formula  space group  case  method  remark  result  measured
Cu2O3H3Cl  C2/m, No. 12  -  r²SCAN+U  -  copper 3d occupation number per atom 9.2; occupied Cu 3d band center relative to the valence band maximum -3.66 eV; oxygen 2p occupation number per atom 5.1; occupied O 2p band center relative to the valence band maximum -4.14 eV; hydrogen 1s occupation number per atom 0.3; occupied H 1s band center relative to the valence band maximum -6.52 eV  -
NbS2Cl2  C2/m, No. 12  using the r2SCAN-rVV10 relaxed structure  DD-RSH-CAM with spin-orbit coupling  -  computed smallest direct gap 3.05 eV  -
SrAsS3  P21/c, No. 14  -  r²SCAN+rVV10  -  heat of formation -1.11 eV atom⁻¹  -
MnNaBrCl2  Cmcm, No. 63  -  r²SCAN+U  -  ΔE_hull 32 meV atom⁻¹; mass density 3.27 g/cm³  -
Lu6WO12  R-3  holes  r²SCAN + spin-orbit coupling  The holes are so heavy that they may hop rather than move in bands, which the calculation assumes  maximum power factor per unit relaxation time (PF/τ) at 300 K 12 ×10¹⁰ W/(m K² s); maximum power factor per unit relaxation time (PF/τ) at 600 K 13 ×10¹⁰ W/(m K² s); maximum power factor per unit relaxation time (PF/τ) at 900 K 12 ×10¹⁰ W/(m K² s)  -
Ca6MnO8  Fm-3m  -  r²SCAN+U  -  Pugh's ratio B/G 1.52; longitudinal speed of sound 8.00 km s⁻¹; S-wave velocity VS 4.74 km s⁻¹; average sound velocity 5.25 km s⁻¹; Debye temperature 652 K; minimal lattice thermal conductivity (k_min) 1.7 W/(m K)  -
ytterbium manganese cobalt germanide YbMnCoGe2  I-4m2, No. 119  -  r2SCAN  -  minimum cobalt–germanium bond distance d_min 2.41 angstrom; minimum manganese–germanium bond distance d_min 2.41 angstrom; minimum ytterbium–germanium bond distance d_min 3.10 angstrom  -
Ga7PSb6  I-4m2, No. 119  -  r2SCAN  -  CBM effective mass 0.03 m₀  -
YTaNi2Sn2 intermetallic  Pmn21, No. 31  -  r2SCAN  -  Y-site Vzz -2.19 ×10²¹ V/m²; (Vxx − Vyy)/Vzz at the Y site 0.96; Ta-site Vzz -6.05 ×10²¹ V/m²; (Vxx − Vyy)/Vzz at the Ta site 1; magnitude of CQ(Ta) 464 MHz; highest pure quadrupole resonance frequency of tantalum 88.7 MHz  -
LiCuF6  C2/c  -  r²SCAN shifted to the HSE06 gap  -  computed absorption onset energy minus bandgap 0.23 eV; absorption threshold for vertical transitions at α = 10 μm⁻¹ 2.65 eV; absorption coefficient at 589 nm from direct transitions 0.00 per μm; η_max of an ideal 0.5 μm thick solar cell (direct transitions only) 12.0 %  -
ScPtAg intermetallic  Cmcm, No. 63  -  r2SCAN  -  compression modulus 123 GPa  -
CsCl-type TlBr  Pm-3m, No. 221  -  HSE06  -  heat of formation -0.90 eV atom⁻¹  formation enthalpy = -172 kJ/mol (298 K)